DFT results

GGA-PBEsol run on TiMoCN in P4/mmm, on the lattice of TiZrCN finished: calculated band gap = 0.0 eV